Calculated properties

## Rh4GeAs3 (space group Pm, no. 6)
DFT (r2SCAN) results
conventional cell volume (Z = 1): 123.5 Å³
volume per atom: 15.44 Å³

## Co8(TeO4)(SO4)7 (space group Cmm2)
r2SCAN+U results
conventional cell volume: 1100 Å³
number of atoms in the cell: 96

## Pt4NiAl5 (space group Cmmm, no. 65)
PET-OMat-S (machine-learned potential) results
conventional cell volume (Z = 2): 285.2 Å³

## NaUO4 (space group R-3m, no. 166)
DFT (r2SCAN) results
volume of the conventional unit cell (hexagonal axes, 18 atoms): 240.0 Å³

## ScAg2Al3 (space group P6/mmm)
DFT-PBEsol results
unit cell volume (6 atoms): 105.6 Å³
volume per atom: 17.60 Å³

## Co2Pt2SiGe (space group Pm, no. 6)
DFT (r2SCAN) results
remark: doubtful
volume of the unit cell: 157.4 Å³
number of atoms in the cell: 12
volume per atom: 13.12 Å³

## La2GeI2 (space group Pmmn, no. 59)
r2SCAN+rVV10 results
cell volume V: 375.8 Å³
number of formula units Z: 2

## MgPd4Zn2Ga (space group Amm2, no. 38)
DFT-PBEsol results
remark: doubtful: it relaxed to a cell whose proportions differ from the given one's by over 8%
conventional cell volume: 682.5 Å³
number of formula units Z: 6
volume per atom: 14.22 Å³

## Al2TeSe4 (space group I4/m, no. 87)
SOGGA results
cell volume V: 339.7 Å³
number of formula units Z: 2

## CdHg3MgSe5 (space group C222, no. 21)
DFT (r2SCAN) results
cell volume: 1151 Å³
number of formula units Z: 4

## CsH2F3 (space group Imm2, no. 44)
DFT (r2SCAN) results
volume of the conventional unit cell: 238.2 Å³
number of atoms in the cell: 12

## AgSi (space group Immm, no. 71)
HSEsol results
unit cell volume: 138.5 Å³
number of formula units Z: 4

## B11 TiCu
DFT-PBEsol results
unit cell volume (Z = 2): 55.28 Å³
volume per atom: 13.82 Å³

## MoMg6 (space group Fm-3m)
DFT (LDA) results
volume of the conventional unit cell (28 atoms): 593.0 Å³

## Lu2SbTe (space group C2/m, no. 12)
HISS results
volume of the conventional unit cell: 222.6 Å³
number of formula units Z: 2
volume per atom: 27.82 Å³

## FeSi-type ruthenium monosilicide
DFT-PBEsol results
volume of the conventional unit cell: 103.2 Å³
number of atoms in the cell: 8

## MgZn3Hf4N8 (space group C2)
DFT (r2SCAN) results
cell volume V: 433.7 Å³
number of formula units Z: 2

## Y6PdCu5 (space group Cmmm, no. 65)
DFT (r2SCAN) results
conventional cell volume: 501.6 Å³
number of atoms in the cell: 24

## ScFe2Si2 (space group Pbcm)
DFT (r2SCAN) results
volume of the conventional unit cell (Z = 4): 263.2 Å³

## iron phosphorus trisulfide (space group C2/m, no. 12)
HSEsol results
volume of the unit cell: 400.4 Å³
number of atoms in the cell: 20

## L12 ScGa3 (space group Pm-3m, no. 221)
SCAN results
unit cell volume: 67.46 Å³
number of atoms in the cell: 4

## Cu3GaS4 (space group P3m1, no. 156)
DFT (r2SCAN) results
unit cell volume: 142.7 Å³
number of atoms in the cell: 8

## rutile vanadium dioxide
DFT (r2SCAN) results
volume of the unit cell: 58.35 Å³
number of formula units Z: 2
volume per atom: 9.724 Å³

## Pt5NiAs (space group P4/mmm, no. 123)
MACE-MPA-0 (machine-learned potential) results
unit cell volume (Z = 1): 109.7 Å³
volume per atom: 15.67 Å³